Crystal	Symmetry	Functional	Result
Na2GeSeTe	#11	SevenNet-0 (machine-learned potential)	unit-cell volume 295.5 Å³; number of atoms in the cell 10
intermetallic Ni2CuAl	#47	DFT-r2SCAN	unit cell volume 45.09 Å³; number of formula units Z 1
SrCaB10C4N4H6	Cm	DFT-r2SCAN	unit cell volume 477.9 Å³; number of atoms in the cell 52
Sc3HfTa2P6 (scandium hafnium tantalum phosphide)	#12	DFT-HSE06	cell volume (Z = 2) 415.4 Å³; volume per atom 17.31 Å³
Mg6Pd2Zn	P-3m1	DFT-PBEsol	volume of the unit cell (9 atoms) 158.3 Å³; volume per atom 17.59 Å³
CSi3	R3m	DFT-PBEsol	cell volume V (hexagonal axes) 173.1 Å³; number of atoms in the cell 12; volume per atom 14.42 Å³
TiPbTeO6	#149	DFT-r2SCAN	conventional cell volume 126.7 Å³; number of atoms in the cell 9
TaNbPt2Si2 (tantalum niobium platinum silicide)	#31	PET-OMat-S (machine-learned potential)	conventional cell volume 184.3 Å³; number of atoms in the cell 12
KGe3P3	#26	r2SCAN+rVV10	unit cell volume 351.8 Å³; number of formula units Z 2
Y2Ni2I (yttrium nickel iodide)	#187	r2SCAN+rVV10	cell volume 113.7 Å³; number of atoms in the cell 5
scheelite-type silver pertechnetate	-	r2SCAN+rVV10	cell volume 314.9 Å³; number of atoms in the cell 24
Mo3Se5Te	#8	PET-OMAD-S+D3(BJ) (machine-learned potential)	volume of the unit cell (Z = 2) 347.5 Å³
silver gallium telluride (AgGaTe2)	#122	SCAN	volume of the unit cell (Z = 4) 483.0 Å³
Pt2NiGe2 (platinum nickel germanide)	#38	PET-OMAD-S (machine-learned potential)	unit cell volume 297.8 Å³; number of formula units Z 4; volume per atom 14.89 Å³
Mo3Ti5C2N2	#5	PET-OMat-S (machine-learned potential)	unit cell volume (Z = 2) 305.8 Å³
La4Co2Cu5Si8	P-42m	DFT-r2SCAN	unit cell volume 335.7 Å³; number of formula units Z 1; volume per atom 17.67 Å³
intermetallic Li3Pb	#225	WC	unit cell volume (16 atoms) 297.7 Å³; volume per atom 18.61 Å³
Rb4Te3Se	#6	revTPSS	unit cell volume 311.9 Å³; number of formula units Z 1; volume per atom 38.99 Å³
FeB-type NiY	#62	PET-OMat-S (machine-learned potential)	volume of the unit cell (Z = 4) 161.3 Å³; volume per atom 20.16 Å³
Sn13Au4Pd11IrSb3	#156	DFT (LDA)	unit cell volume (32 atoms) 634.9 Å³
intermetallic Ta4W5	#139	DFT-r2SCAN	volume of the unit cell (Z = 2) 300.6 Å³
Ti2HfCN2	#12	DFT-r2SCAN	unit cell volume 252.5 Å³; number of atoms in the cell 24
Pt8Si3Ge	#123	r2SCAN+D3(BJ)-ATM	unit-cell volume 187.6 Å³; number of formula units Z 1; volume per atom 15.63 Å³
Bi2FeScO6 (bismuth iron scandium oxide)	#4	DFT-r2SCAN	unit cell volume (20 atoms) 261.8 Å³
Hf2InS (hafnium indium sulfide)	#160	DFT-PBEsol	conventional cell volume (hexagonal axes, 12 atoms) 233.9 Å³
intermetallic LaPdAuSn2	#129	DFT-r2SCAN	cell volume 234.4 Å³; number of atoms in the cell 10
PtPd3Ge4 (platinum palladium germanide)	#6	PET-OMat-S (machine-learned potential)	unit-cell volume (Z = 1) 133.6 Å³
Al2CrO5 (aluminum chromium oxide)	#63	r2SCAN+U	unit cell volume 315.2 Å³; number of atoms in the cell 32
CuHg2GaSe4	I-42m	DFT-PBEsol	unit cell volume 398.9 Å³; number of atoms in the cell 16
intermetallic FePtGa2	#123	SevenNet-l3i5 (machine-learned potential)	unit-cell volume 53.79 Å³; number of formula units Z 1
bcc tin	#229	DFT-PBE	unit cell volume (2 atoms) 55.27 Å³
intermetallic PdAg5	#10	EAM (force field)	unit cell volume (6 atoms) 99.70 Å³; volume per atom 16.62 Å³